Hf2BBi (R-3m) by r2SCAN => absolute value of the nuclear quadrupole coupling constant of boron 0.058 MHz, frequency of the uppermost B NQR line 0.029 MHz, EFG tensor eigenvalue V_zz for Bi -60.0 ×10²¹ V/m², EFG asymmetry (Bi) 0.00, absolute value of the nuclear quadrupole coupling constant of bismuth 613 MHz, frequency of the uppermost Bi NQR line 102 MHz
BiAu4Ba2Sb3 (P-4m2) by r2SCAN+rVV10 => absolute value of the nuclear quadrupole coupling constant of bismuth 578 MHz, frequency of the uppermost Bi NQR line 96.3 MHz
PtRhNiV (I-4m2) by r2SCAN => absolute value of the nuclear quadrupole coupling constant of nickel 9.50 MHz, frequency of the uppermost Ni NQR line 4.78 MHz, EFG tensor eigenvalue V_zz for Rh 3.12 ×10²¹ V/m²
Mg2ScLa5 (I4/mmm) by r2SCAN => absolute value of the nuclear quadrupole coupling constant of magnesium 0.678 MHz, frequency of the uppermost Mg NQR line 0.202 MHz
Pd2ZnNa2O6 (C2/m) by r2SCAN => absolute value of the nuclear quadrupole coupling constant of zinc 12.2 MHz, frequency of the uppermost Zn NQR line 3.34 MHz
Y4AsTe2S (P2/m) by r2SCAN+rVV10 => absolute value of the nuclear quadrupole coupling constant of sulfur 0.824 MHz, frequency of the uppermost S NQR line 0.431 MHz
K2Zn(SeO3)2 (R-3m) by r2SCAN => absolute value of the nuclear quadrupole coupling constant of oxygen 8.30 MHz, frequency of the uppermost O NQR line 2.48 MHz
Ca2NaKCl6 (R3) by r2SCAN+rVV10 => absolute value of the nuclear quadrupole coupling constant of sodium 0.531 MHz, frequency of the uppermost Na NQR line 0.265 MHz